CuIrMoW (F222, #22); optB88-vdW; volume of the conventional unit cell 233.1 Å³; number of atoms in the cell 16
NNbRu (P4/nmm, #129); r²SCAN; volume of the conventional unit cell (6 atoms) 71.87 Å³; volume per atom 11.98 Å³
MoPt6Pd (P4/mmm); MACE-MPA-0 (machine-learned potential); cell volume 124.7 Å³; number of atoms in the cell 8
Ag₂AlGaO₄ (P2/m, #10); PBEsol; unit-cell volume 91.48 Å³; number of atoms in the cell 8
IrLiSnTi (F-43m, #216); mBEEF; volume of the unit cell (16 atoms) 241.1 Å³
CoPrSi₂ (Cmcm, #63); r²SCAN; unit cell volume (Z = 4) 278.1 Å³
L12 Fe₃Ge; PW91; volume of the conventional unit cell 48.49 Å³; number of atoms in the cell 4
As₂ClCu (R3m, #160); r2SCAN+rVV10; unit cell volume (hexagonal axes, Z = 3) 244.9 Å³
Pa₄S₅Y (I4/m, #87); r²SCAN; unit cell volume 418.2 Å³; number of atoms in the cell 20
Bi₂PbTe₄ (I-4m2, #119); LDA; cell volume 482.3 Å³; number of atoms in the cell 14
GeNi₄O₈Si (F-43m, #216); CHGNet 0.3.0 (machine-learned potential); unit cell volume 558.1 Å³; number of atoms in the cell 56
Cu₂NS₈Sb (C2, #5); HSE06+D3(BJ); volume of the unit cell 535.6 Å³; number of formula units Z 2
Ti3RhPd2Si3 (Amm2); r²SCAN; conventional cell volume 262.8 Å³; number of formula units Z 2
Hg₂K (Imma, #74); PET-OMAD-S (machine-learned potential); volume of the conventional unit cell 359.7 Å³; number of atoms in the cell 12
InV2O5 (Cmcm); r²SCAN; volume of the unit cell 386.2 Å³; number of formula units Z 4; volume per atom 12.07 Å³
O₄₅Sb₃₂ (R3m, #160); r2SCAN+rVV10; cell volume (hexagonal axes, 231 atoms) 4103 Å³; volume per atom 17.76 Å³
GeP₇Zr₄ (Pm, #6); PBEsol; cell volume (12 atoms) 197.7 Å³; volume per atom 16.48 Å³
Ga3N2As (P3m1); MACE-MPA-0 (machine-learned potential); volume of the unit cell 179.9 Å³; number of atoms in the cell 12; volume per atom 14.99 Å³
Ca11Mg9Zn4 (Cmmm); r²SCAN; conventional cell volume (Z = 2) 1379 Å³
Ti3Ta3Si4 (Amm2); r²SCAN; unit cell volume (Z = 2) 306.2 Å³
LaNiO3 (Pnma); r²SCAN; cell volume (Z = 4) 225.6 Å³; volume per atom 11.28 Å³
PW (P-6m2, #187); r²SCAN; unit cell volume 29.01 Å³; number of atoms in the cell 2
Ni8Zn2In (C2/m); r²SCAN; unit cell volume (22 atoms) 256.5 Å³; volume per atom 11.66 Å³
chalcopyrite AgGaTe₂; r²SCAN; volume of the unit cell (Z = 4) 491.0 Å³
CdIn₂S₄ (Fd-3m, #227); PBEsol+D3; unit cell volume 1240 Å³; number of formula units Z 8
MoAgCu2 (Pmm2); r²SCAN; volume of the unit cell (Z = 1) 56.50 Å³; volume per atom 14.12 Å³
Pb4SnS5 (Immm); MACE-MPA-0 (machine-learned potential); volume of the unit cell (Z = 2) 535.8 Å³
Ag₂Cs₄NiO₂ (I4/mmm, #139); PBE; cell volume (18 atoms) 701.1 Å³
PdRhS₂Se₂ (Pca2₁, #29); r²SCAN; conventional cell volume 454.1 Å³; number of formula units Z 4; volume per atom 18.92 Å³
Ca₂EuPb₃Sn (C2/c, #15); MACE-MPA-0 (machine-learned potential); unit cell volume (Z = 4) 919.3 Å³
BaCsF₃ (R-3, #148); r²SCAN; volume of the unit cell (hexagonal axes, 30 atoms) 787.5 Å³; volume per atom 26.25 Å³
SiSn₇ (Cm, #8); PBEsol; unit cell volume 523.2 Å³; number of formula units Z 2